Calculated properties

Compound; Symmetry; Method; Result
orthorhombic Hf4AgN2 (hafnium silver nitride); Cmcm, No. 63; r²SCAN; "free-carrier plasma frequency 3.26 eV; root-mean-square Fermi velocity 4.51 ×10⁵ m/s; product of electrical resistivity ρ and carrier mean free path λ 21.7 ×10⁻¹⁶ Ω m²; minimum plasma energy ħω_p 2.62 eV; Drude plasma energy (maximum over directions) 3.88 eV; best-axis ρλ 15.4 ×10⁻¹⁶ Ω m²"
orthorhombic intermetallic Ca3Al11; Immm, No. 71; r²SCAN; "free-carrier plasma frequency 4.41 eV; root-mean-square Fermi velocity 6.76 ×10⁵ m/s; product of electrical resistivity ρ and carrier mean free path λ 18.6 ×10⁻¹⁶ Ω m²; minimum plasma energy ħω_p 3.87 eV; Drude plasma energy (maximum over directions) 5.00 eV; best-axis ρλ 15.6 ×10⁻¹⁶ Ω m²"
tetragonal CrPt5Sb (chromium platinum antimonide); P4/mmm, No. 123; r²SCAN; "free-carrier plasma frequency 4.41 eV; root-mean-square Fermi velocity 3.76 ×10⁵ m/s; product of electrical resistivity ρ and carrier mean free path λ 12.8 ×10⁻¹⁶ Ω m²; minimum plasma energy ħω_p 3.94 eV; Drude plasma energy (maximum over directions) 4.62 eV; best-axis ρλ 11.5 ×10⁻¹⁶ Ω m²"
hexagonal intermetallic BaPdPtAu3; P-6m2, No. 187; r²SCAN; "free-carrier plasma frequency 4.70 eV; root-mean-square Fermi velocity 8.21 ×10⁵ m/s; product of electrical resistivity ρ and carrier mean free path λ 18.8 ×10⁻¹⁶ Ω m²; minimum plasma energy ħω_p 4.51 eV; Drude plasma energy (maximum over directions) 5.08 eV; best-axis ρλ 16.1 ×10⁻¹⁶ Ω m²"
orthorhombic HfNb2Ge (hafnium niobium germanide); Cmcm, No. 63; r²SCAN; "free-carrier plasma frequency 4.02 eV; root-mean-square Fermi velocity 4.55 ×10⁵ m/s; product of electrical resistivity ρ and carrier mean free path λ 15.4 ×10⁻¹⁶ Ω m²; minimum plasma energy ħω_p 2.57 eV; Drude plasma energy (maximum over directions) 4.96 eV; best-axis ρλ 9.95 ×10⁻¹⁶ Ω m²"
tetragonal intermetallic Sr2Ag3Zn5; P-4m2, No. 115; r²SCAN; "free-carrier plasma frequency 5.07 eV; root-mean-square Fermi velocity 7.02 ×10⁵ m/s; product of electrical resistivity ρ and carrier mean free path λ 14.5 ×10⁻¹⁶ Ω m²; minimum plasma energy ħω_p 4.20 eV; Drude plasma energy (maximum over directions) 5.45 eV; best-axis ρλ 12.1 ×10⁻¹⁶ Ω m²"
hexagonal Zr6PdTe2 (zirconium palladium telluride); P-62m, No. 189; r²SCAN; "free-carrier plasma frequency 2.81 eV; root-mean-square Fermi velocity 3.64 ×10⁵ m/s; product of electrical resistivity ρ and carrier mean free path λ 24.3 ×10⁻¹⁶ Ω m²; minimum plasma energy ħω_p 1.24 eV; Drude plasma energy (maximum over directions) 4.54 eV; best-axis ρλ 9.46 ×10⁻¹⁶ Ω m²"
cubic intermetallic HfZrMnCo; F-43m, No. 216; r²SCAN; "free-carrier plasma frequency 3.59 eV; root-mean-square Fermi velocity 4.52 ×10⁵ m/s; product of electrical resistivity ρ and carrier mean free path λ 18.7 ×10⁻¹⁶ Ω m²"
monoclinic La4RuCl5 (lanthanum ruthenium chloride); C2/m, No. 12; r2SCAN+rVV10; "free-carrier plasma frequency 1.12 eV; root-mean-square Fermi velocity 2.88 ×10⁵ m/s; product of electrical resistivity ρ and carrier mean free path λ 121 ×10⁻¹⁶ Ω m²; minimum plasma energy ħω_p 0.27 eV; Drude plasma energy (maximum over directions) 1.88 eV; best-axis ρλ 44.3 ×10⁻¹⁶ Ω m²"
Mg4Ag15Ga; P4/mmm; r²SCAN; "free-carrier plasma frequency 7.62 eV; root-mean-square Fermi velocity 11.7 ×10⁵ m/s; product of electrical resistivity ρ and carrier mean free path λ 10.3 ×10⁻¹⁶ Ω m²; minimum plasma energy ħω_p 7.48 eV; Drude plasma energy (maximum over directions) 7.68 eV; best-axis ρλ 10.1 ×10⁻¹⁶ Ω m²"
orthorhombic intermetallic Mg2Pd3Ag3; Pmmm, No. 47; r²SCAN; "free-carrier plasma frequency 5.58 eV; root-mean-square Fermi velocity 10.2 ×10⁵ m/s; product of electrical resistivity ρ and carrier mean free path λ 16.8 ×10⁻¹⁶ Ω m²; minimum plasma energy ħω_p 5.33 eV; Drude plasma energy (maximum over directions) 5.88 eV; best-axis ρλ 15.5 ×10⁻¹⁶ Ω m²"
La2Pt4GeSb3; P-4m2; r²SCAN; "free-carrier plasma frequency 3.91 eV; root-mean-square Fermi velocity 5.69 ×10⁵ m/s; product of electrical resistivity ρ and carrier mean free path λ 19.9 ×10⁻¹⁶ Ω m²; minimum plasma energy ħω_p 2.85 eV; Drude plasma energy (maximum over directions) 4.35 eV; best-axis ρλ 16.6 ×10⁻¹⁶ Ω m²"
orthorhombic SrBiSb (strontium bismuth antimonide); Cmcm, No. 63; r2SCAN+rVV10; "free-carrier plasma frequency 4.47 eV; root-mean-square Fermi velocity 8.95 ×10⁵ m/s; product of electrical resistivity ρ and carrier mean free path λ 26.5 ×10⁻¹⁶ Ω m²; minimum plasma energy ħω_p 1.22 eV; Drude plasma energy (maximum over directions) 5.67 eV; best-axis ρλ 18.8 ×10⁻¹⁶ Ω m²"
rhombohedral intermetallic Sr2Mg5Zn12; R-3m, No. 166; r²SCAN; "free-carrier plasma frequency 3.92 eV; root-mean-square Fermi velocity 5.83 ×10⁵ m/s; product of electrical resistivity ρ and carrier mean free path λ 20.3 ×10⁻¹⁶ Ω m²; minimum plasma energy ħω_p 3.46 eV; Drude plasma energy (maximum over directions) 4.12 eV; best-axis ρλ 18.7 ×10⁻¹⁶ Ω m²"
MoNi4Ru; Cmcm; r²SCAN; "free-carrier plasma frequency 3.42 eV; root-mean-square Fermi velocity 2.73 ×10⁵ m/s; product of electrical resistivity ρ and carrier mean free path λ 13.1 ×10⁻¹⁶ Ω m²; minimum plasma energy ħω_p 2.84 eV; Drude plasma energy (maximum over directions) 4.04 eV; best-axis ρλ 9.54 ×10⁻¹⁶ Ω m²"
monoclinic Pa3Be2Si4 (protactinium beryllium silicide); C2/m, No. 12; r²SCAN; "free-carrier plasma frequency 3.12 eV; root-mean-square Fermi velocity 2.90 ×10⁵ m/s; product of electrical resistivity ρ and carrier mean free path λ 15.8 ×10⁻¹⁶ Ω m²; minimum plasma energy ħω_p 2.77 eV; Drude plasma energy (maximum over directions) 3.31 eV; best-axis ρλ 14.4 ×10⁻¹⁶ Ω m²"